Ag1 Cu1 Ti1 W1 in P4mm
functional: r²SCAN
volume: 15.3 Å³ per atom